First-principles data

Crystal	Symmetry	System	Theory	Cleaving energy [J/m^2]
I4InLiO12	No. 2	freestanding sheet, 2 layers	rVV10	0.70
PSYZn	No. 166	freestanding sheet, 2 layers	r2SCAN+D3(BJ)	0.31